First-principles data

hexagonal KPPb [P6<sub>3</sub>mc] was studied in r2SCAN+rVV10, where its magnetic moment equals 0.00 μB per formula unit.